AgCuHgGeTe4 in I-4 | HSEsol (remark: doubtful: the gap is so narrow that the bands may be inverted) | hole mass (harmonic mean over directions): 0.080 m_e